Simulation summary

## orthorhombic CdSnP₂ (cadmium tin diphosphide) [Pna2₁]
r2SCAN results
hole effective mass in the heaviest direction: 1.10 mₑ
vertical energy spacing from the valence band edge to the next band below: 0.07 eV
minimum energy separation to the next conduction band for states near the CBM: 0.41 eV
minimum splitting between the top two valence bands near the VBM: 0.01 eV
average effective mass of the heavier carrier: 0.56 mₑ

## BaHf(BO3)2 [R-3]
r2SCAN results
hole effective mass in the heaviest direction: 12.17 mₑ
vertical energy spacing from the valence band edge to the next band below: 0.22 eV
minimum energy separation to the next conduction band for states near the CBM: 0.36 eV
minimum splitting between the top two valence bands near the VBM: 0.01 eV
abs(Ec↑ − Ec↓): 0.00 eV
energy separation between the VBM and the opposite-spin valence band edge: 0.00 eV

## monoclinic LaMg₂I₇ [C2/m]
r²SCAN+rVV10 results
hole effective mass in the heaviest direction: 3.03 mₑ
hole density-of-states effective mass: 2.62 mₑ
vertical energy spacing from the valence band edge to the next band below: 0.22 eV
minimum splitting between the top two valence bands near the VBM: 0.10 eV
energy separation between the VBM and the opposite-spin valence band edge: 0.00 eV

## HfSnO4 [Pmmm]
r²SCAN+rVV10 results
hole effective mass in the heaviest direction: 2.01 mₑ
vertical energy spacing from the valence band edge to the next band below: 0.50 eV
minimum energy separation to the next conduction band for states near the CBM: 1.67 eV
minimum splitting between the top two valence bands near the VBM: 0.40 eV

## cubic Ac₂NiMnO₆ [Fm3̄m]
r²SCAN+U results
hole effective mass in the heaviest direction: 0.69 mₑ
hole density-of-states effective mass: 4.92 mₑ
vertical energy spacing from the valence band edge to the next band below: 0.00 eV
minimum splitting between the top two valence bands near the VBM: 0.00 eV

## orthorhombic LiLa₄CuO₈ [Cmmm]
a calculation of effective masses (r²SCAN on HSE06's structure, without spin-orbit coupling) results
hole effective mass in the heaviest direction: 8.26 mₑ
vertical energy spacing from the valence band edge to the next band below: 1.02 eV
minimum energy separation to the next conduction band for states near the CBM: 2.97 eV
minimum splitting between the top two valence bands near the VBM: 0.63 eV

## tetragonal AgFeSe₂ [P4̄m2]
r2SCAN results
remark: or more
hole effective mass in the heaviest direction: 50 mₑ

## tetragonal Li₂CdGeO₄ [I4̄2m]
r2SCAN results
hole effective mass in the heaviest direction: 6.09 mₑ
vertical energy spacing from the valence band edge to the next band below: 0.71 eV
minimum energy separation to the next conduction band for states near the CBM: 3.84 eV
minimum splitting between the top two valence bands near the VBM: 0.47 eV

## tetragonal HfOS (hafnium oxysulfide) [P4/nmm]
r²SCAN+rVV10 results
hole effective mass in the heaviest direction: 1.21 mₑ
vertical energy spacing from the valence band edge to the next band below: 0.00 eV
minimum energy separation to the next conduction band for states near the CBM: 1.15 eV
minimum splitting between the top two valence bands near the VBM: 0.00 eV
abs(Ec↑ − Ec↓): 0.00 eV
energy separation between the VBM and the opposite-spin valence band edge: 0.00 eV

## monoclinic CsHgScI₆ [P2/m]
r2SCAN results
hole effective mass in the heaviest direction: 9.64 mₑ
hole density-of-states effective mass: 1.87 mₑ
vertical energy spacing from the valence band edge to the next band below: 0.21 eV
minimum splitting between the top two valence bands near the VBM: 0.00 eV

## half-Heusler lithium zinc phosphide
r2SCAN results
hole effective mass in the heaviest direction: 0.382 mₑ
vertical energy spacing from the valence band edge to the next band below: 0.00 eV

## monoclinic Si₂ON₂ (disilicon dinitride oxide) [C2/c]
r2SCAN results
hole effective mass in the heaviest direction: 7.07 mₑ
vertical energy spacing from the valence band edge to the next band below: 0.42 eV
minimum energy separation to the next conduction band for states near the CBM: 1.15 eV
minimum splitting between the top two valence bands near the VBM: 0.23 eV

## trigonal Cd₂P₂Se₆ (cadmium phosphorus triselenide) [P3̄1m]
r2SCAN results
hole effective mass in the heaviest direction: 1.46 mₑ
vertical energy spacing from the valence band edge to the next band below: 0.70 eV
minimum energy separation to the next conduction band for states near the CBM: 0.88 eV
minimum splitting between the top two valence bands near the VBM: 0.45 eV
r2SCAN hole effective mass averaged in the layer plane: 0.52 mₑ

## TlIn3Br4 [Pmmn]
r2SCAN results
hole effective mass in the heaviest direction: 17.87 mₑ
vertical energy spacing from the valence band edge to the next band below: 0.05 eV
minimum energy separation to the next conduction band for states near the CBM: 0.17 eV
minimum splitting between the top two valence bands near the VBM: 0.00 eV
abs(Ec↑ − Ec↓): 0.00 eV
energy separation between the VBM and the opposite-spin valence band edge: 0.00 eV

## rhombohedral YAuO₂ [R3̄m]
r2SCAN results
hole effective mass in the heaviest direction: 5.10 mₑ
vertical energy spacing from the valence band edge to the next band below: 0.59 eV
minimum energy separation to the next conduction band for states near the CBM: 1.76 eV
minimum splitting between the top two valence bands near the VBM: 0.48 eV
abs(Ec↑ − Ec↓): 0.00 eV
energy separation between the VBM and the opposite-spin valence band edge: 0.00 eV

## hexagonal BaO (baria) [P6₃/mmc]
r2SCAN results
hole effective mass in the heaviest direction: 1.88 mₑ
vertical energy spacing from the valence band edge to the next band below: 0.25 eV
minimum energy separation to the next conduction band for states near the CBM: 0.60 eV
minimum splitting between the top two valence bands near the VBM: 0.00 eV

## monoclinic CaSnSiO₅ [C2/c]
r2SCAN results
hole effective mass in the heaviest direction: 21.96 mₑ
vertical energy spacing from the valence band edge to the next band below: 0.45 eV
minimum energy separation to the next conduction band for states near the CBM: 2.56 eV
minimum splitting between the top two valence bands near the VBM: 0.27 eV

## rhombohedral Tl₃AsSe₃ (thallium arsenic selenide) [R3m]
r²SCAN+rVV10 results
hole effective mass in the heaviest direction: 1.23 mₑ
vertical energy spacing from the valence band edge to the next band below: 0.00 eV
minimum energy separation to the next conduction band for states near the CBM: 0.95 eV
minimum splitting between the top two valence bands near the VBM: 0.00 eV

## orthorhombic KCuZnHfSe₄ [Ama2]
r²SCAN+rVV10 results
hole effective mass in the heaviest direction: 3.53 mₑ
vertical energy spacing from the valence band edge to the next band below: 0.73 eV
minimum energy separation to the next conduction band for states near the CBM: 0.11 eV
minimum splitting between the top two valence bands near the VBM: 0.61 eV